Computed values

Crystal, Space group, Case, Theory, Remark, Result
Ca2NiMnCm2O8, Cm, -, r2SCAN+U shifted to the HSE06 gap, -, principal refractive index at 589 nm (4° from a) 2.32; b-axis refractive index at 589 nm 2.41; refractive index at 589 nm approximately along c* 2.43
C2H4NaO6P, P2/c, -, r2SCAN+rVV10 shifted to the HSE06 gap, -, refractive index n (λ → ∞) 1.53; high-frequency relative permittivity 2.34; real refractive index (589 nm) 1.54; Δn(λ → ∞) 0.071; optical anisotropy Δn (589 nm) 0.074; Abbe number 75
Bi3SeS3, P21/m, electrons, HSE06 + SOC, -, absolute Seebeck coefficient S(T = 900 K) at doping level N = 1e+18 cm⁻³ -9 μV/K; absolute Seebeck coefficient S(T = 900 K) at doping level N = 1e+19 cm⁻³ -9 μV/K; absolute Seebeck coefficient S(T = 900 K) at doping level N = 1e+20 cm⁻³ -8 μV/K; absolute Seebeck coefficient S(T = 900 K) at doping level N = 1e+21 cm⁻³ -3 μV/K
IrNbSi, Pnma, -, HSE06 + SOC, -, "a-axis Seebeck coefficient α_a (undoped, T = 300 K) -3 μV/K; a-axis Seebeck coefficient α_a (undoped, T = 600 K) -4 μV/K; a-axis Seebeck coefficient α_a (undoped, T = 900 K) -2 μV/K; intrinsic Seebeck coefficient along the b axis at 300 K -5 μV/K; intrinsic Seebeck coefficient along the b axis at 600 K -12 μV/K; intrinsic Seebeck coefficient along the b axis at 900 K -14 μV/K"
NiP2O6, C2/c, -, r2SCAN+U, -, cell volume per atom 11.6 Å^3/atom
Mg2InNbO6, R3, -, hybrid DFT (HSE06), -, computed smallest valence-to-conduction band separation at the same k-point 5.03 eV; computed energy gap including spin-orbit interaction 4.87 eV
Ba2YC2O6F3, Pbcn, "V_{O}, Wyckoff position 8d at (0.2, 0.12, 0.86)", DD-RSH-CAM, further charges may be stable, (+2/+1) double donor level above the valence band 4.35 eV; (+2/+1) double donor level below the conduction band 5.78 eV; (+1/0) donor level above the valence band 4.93 eV; (+1/0) donor level below the conduction band 5.20 eV; (0/−1) acceptor level above the valence band 8.46 eV; (0/−1) acceptor level below the conduction band 1.67 eV
monoclinic HfO2, P21/c, Lu_{Hf}–Ca_{Hf} complex, hybrid DFT (HSE06), the host may rearrange around Ca_Hf–Lu_Hf(-1), M_tot (q = -1) 0 Bohr magnetons
NiAs-type NiTe, -, -, DFT (r2SCAN), -, mean vibrational wavenumber of the Ni sublattice 131 cm-1; mean vibrational wavenumber of the Te sublattice 114 cm-1
CeSrO2I, Cmcm, -, r2SCAN+U, -, magnitude of the spin contribution to the cerium magnetic moment in the presence of SOC 0.91 Bohr magnetons; total spin moment M_spin with spin–orbit coupling (SOC) 0.99 μB per formula unit
"Bi-for-Si substitution at the TiSi2(010)/Si(001) interface, TiSi2 in the C54 phase", -, 1.35×10¹⁴/cm², DFT (r2SCAN), the contact is strongly strained; an idealized interface; this method failed its lab check, "ΔE(X_Si, bulk C54-TiSi2), referenced to the main interface site 1.17 eV"
BaRb2P4O12, I-4, -, DFT (r2SCAN), -, bulk modulus B 23 GPa
Ag3PTe4, Pmn21, -, r2SCAN+rVV10, -, ΔE_f 0.04 eV/atom
Sn3Eu5S12, Pmc21, -, DFT (r2SCAN), -, magnitude of the spin contribution to the europium magnetic moment in the presence of SOC 6.54 Bohr magnetons; total spin moment M_spin with spin–orbit coupling (SOC) 32.89 μB per formula unit
Pt7Pd3, C2/m, -, DFT (r2SCAN), -, single-crystal elastic constant C44 78.4 GPa; single-crystal elastic constant C55 47.2 GPa; single-crystal elastic constant C66 75.8 GPa; single-crystal elastic constant C15 10.9 GPa
AlInRh2Fe2Ti2, P-4m2, -, DFT (r2SCAN), -, ΔE_f -0.53 eV/atom
MoW2Se6, P-6m2, Se_{Mo}, r2SCAN+rVV10 with HSE06 band edges, -, ZPL position for electron capture by a center of charge 0 0.83 eV; relaxation energy for electron capture in charge state 0 0.03 eV; PL peak position for radiative electron capture by the 0 charge state 0.80 eV; free-to-bound emission linewidth at 300 K (electron capture in charge state 0) 0.10 eV
pyrite-type RuTe2 (100) on a monoclinic Y2SiO5 (10-1) substrate, -, -, r2SCAN+rVV10, -, work of separation (WoS) 0.61 J m-2; minimum distance across the interface d_min 2.35 Å; interfacial dipole energy -0.13 eV
monoclinic Pd7Se2 (100) on a rhombohedral NaRhO2 (0001) substrate, -, -, r2SCAN+rVV10, -, minimum distance across the interface d_min 2.93 Å
4H-SiC, P63mc, Be_{Si}–Al_{Si} complex, DFT (r2SCAN), -, binding energy E_b (> 0 is attractive) for (Al_{Si}–Be_{Si})′ from Al_{Si}′ + Be_{Si}^{×} 0.11 eV; binding energy E_b (> 0 is attractive) for (Al_{Si}–Be_{Si})′′ from Al_{Si}′ + Be_{Si}′ -0.39 eV; binding energy E_b (> 0 is attractive) for (Al_{Si}–Be_{Si})′′′ from Al_{Si}′ + Be_{Si}′′ -0.94 eV
FeNi3, Pmmn, -, DFT (r2SCAN), -, volume scaling exponent of the magnetic moment 0.59
RhCoSi, P4/nmm, -, hybrid DFT (HSE06), -, computed band gap 0.00 eV
Ba4Te2SeS, P2/m, -, r2SCAN+rVV10, -, B/G 1.74; speed of sound (longitudinal) 3.65 km/s; speed of sound (transverse waves) 2.08 km/s; average sound velocity 2.31 km/s; T_Debye 204 K; minimum lattice thermal conductivity κ_min 0.38 W/mK
tetragonal CuAl2 (101) on a cubic HfN (100) substrate, -, -, r2SCAN+rVV10, -, work of separation (WoS) 1.90 J m-2; minimum distance across the interface d_min 2.23 Å; Φ(CuAl2) − Φ(HfN) 2.50 eV
GdBr2I, Cmcm, -, DFT (r2SCAN), -, minimum optical phonon frequency ω_min at the Γ point (imaginary modes negative) 42.93 cm-1
Zn2AuPt3, P4/mmm, -, DFT (r2SCAN), -, EFG V_zz (Zn) -2.11 ×10²¹ V/m²; EFG asymmetry parameter η at the Zn site 0.00; absolute value of the nuclear quadrupole coupling constant of zinc 6.24 MHz; position of the highest-frequency peak in the zinc NQR spectrum 1.87 MHz
VB2, P63/mmc, -, PBEsol+DMFT, -, largest long-lived d-shell local moment in the paramagnetic state 0.105 Bohr magnetons; largest instantaneous d-shell magnetic moment 1.766 Bohr magnetons; mass enhancement m*/m 1.171
UScLiSe4, Imma, -, r2SCAN+rVV10, -, absolute value of the nuclear quadrupole coupling constant of scandium 1.95 MHz; position of the highest-frequency peak in the scandium NQR spectrum 0.412 MHz
AlSiTe, R-3m, p-type transport, r2SCAN + SOC, "The undoped crystal's own electrons and holes change the coefficient by 10 μV/K or more up to 10¹⁸ per cm³ at 900 K, and the second set's often at heavier doping and lower temperature too. Those values hang on the gap, and on giving electrons and holes the same relaxation time. r2SCAN usually makes a gap too narrow. HSE06 gives these bands a gap of 1.44 eV", maximum PF/τ at 300 K 4.0 ×10¹⁰ W/(m K² s); maximum PF/τ at 600 K 11 ×10¹⁰ W/(m K² s); maximum PF/τ at 900 K 18 ×10¹⁰ W/(m K² s)
Y4SnGeTe2, I-4m2, -, r2SCAN+rVV10, -, shear modulus 40.0 GPa; modulus of elasticity in tension 99.0 GPa; Poisson's ratio ν 0.24; mass per unit volume 5.84 g/cm3; bulk modulus −V(∂P/∂V) 62.6 GPa; universal elastic anisotropy (A_U) 1.1
cubic SrTe (100) on tetragonal SrMoO4 (001), -, -, r2SCAN+rVV10 with HSE06 band edges, -, VBO (SrTe − SrMoO4) 3.73 eV; CBO (SrTe − SrMoO4) 0.75 eV
Ni3CdCs4F12, R-3m, T = 300 K, r2SCAN+U, -, median MFP of heat-carrying phonons 18 nm; median phonon group velocity (heat-carrying modes) 2.0 km/s; thermal-conductivity-weighted median phonon lifetime 8.9 ps